Calculated properties

Task: estimate the PBE+D3(BJ)-ATM result for gallium phosphate (GaPO₄) [I4̄, no. 82].
Answer: unit cell volume (Z = 2) 177.6 Å³

Q: What does r2SCAN+D4 give for Bi₂Sb₂S₃ [R3̄m, no. 166]?
A: The unit cell volume (hexagonal axes) is 588.2 Å³ and the number of atoms in the cell is 21.

Q: What does r2SCAN+U+rVV10 give for OsMoBr₆ [Pmm2, no. 25]?
A: The unit cell volume (Z = 2) is 449.1 Å³.

Q: What does MACE-MPA-0 (machine-learned potential) give for antimony(III) oxide (Sb₂O₃) [P4̄2₁c, no. 114]?
A: The unit cell volume (Z = 4) is 385.4 Å³ and the volume per atom is 19.27 Å³.